Calculations on CaAl2O4 [P21/m] with r²SCAN yield a unit cell volume (Z = 2) of 144.8 Å³ and a volume per atom of 10.34 Å³.
Calculations on VAl [Cmmm] with optB88-vdW yield a unit cell volume (4 atoms) of 56.73 Å³.
With GGA-PBEsol, we obtain for Na2ZrTeO6 [R-3] a unit cell volume (hexagonal axes, Z = 3) of 362.3 Å³ and a volume per atom of 12.08 Å³.
With LDA, we obtain for LaNiGaGe [Cmcm] a unit cell volume (16 atoms) of 294.2 Å³.
With HSE, we obtain for TaCo2Al5 [I4/mmm] a unit cell volume of 214.8 Å³ and a number of formula units Z of 2.
Calculations on In5AlN6 [P-4m2] with r²SCAN yield a unit cell volume of 175.8 Å³ and a number of formula units Z of 1.
Calculations on In2Ga3As4Sb [R3m] with PET-OMAD-S (machine-learned potential) yield a unit cell volume (hexagonal axes) of 781.1 Å³ and a number of atoms in the cell of 30.
Calculations on Ti4RuGe [P-3m1] with r²SCAN yield a unit cell volume (Z = 4) of 373.0 Å³.
Calculations on BaSrHfTiO6 [F-43m] with TPSS yield a unit cell volume of 534.6 Å³, a number of formula units Z of 4 and a volume per atom of 13.36 Å³.
Calculations on SrIrO4 [Pbcm] with r²SCAN yield a unit cell volume of 301.2 Å³ and a number of formula units Z of 4.
With GGA-PBEsol, we obtain for Mo6CoRh [Pm-3] a unit cell volume (Z = 1) of 116.4 Å³.
With r²SCAN, we obtain for HfPtSi2 [Pmn21] a unit cell volume of 123.0 Å³ and a number of atoms in the cell of 8.
Calculations on Sc3SiSe2 [Immm] with r²SCAN yield a unit cell volume (12 atoms) of 246.0 Å³.
With HSE06+D3, we obtain for CdGeTe2 [R-3m] a unit cell volume (hexagonal axes, 12 atoms) of 309.0 Å³.
With MACE-MPA-0 (machine-learned potential), we obtain for Au2PdSn [I-4m2] a unit cell volume (Z = 2) of 147.5 Å³.
With r²SCAN, we obtain for Na3LuO3 [P63/mmc] a unit cell volume of 205.0 Å³ and a number of atoms in the cell of 14.
With GGA-PBE, we obtain for cubic elpasolite Cs2NaFeF6 a unit cell volume of 698.6 Å³ and a number of atoms in the cell of 40.
With SG4, we obtain for La4RuCu2Au [Pmm2] a unit cell volume (8 atoms) of 194.8 Å³.
With LDA, we obtain for Ca6SiCO2 [Fm-3m] a unit cell volume (Z = 4) of 739.3 Å³ and a volume per atom of 18.48 Å³.
Calculations on TiTa4Ru5 [P4/mmm] with vdW-DF2 yield a unit cell volume of 166.7 Å³ and a number of formula units Z of 1.
With r²SCAN, we obtain for TaSi2C3 [P3m1] a unit cell volume (Z = 1) of 69.79 Å³.
With rVV10, we obtain for CaCuB [P-6m2] a unit cell volume of 48.85 Å³ and a number of atoms in the cell of 3.
With LDA, we obtain for Ir2Rh [Immm] a unit cell volume of 81.56 Å³ and a number of formula units Z of 2.
Calculations on CsCl-type LiAg [Pm-3m] with vdW-DF-C09 yield a unit cell volume (Z = 1) of 29.91 Å³ and a volume per atom of 14.96 Å³.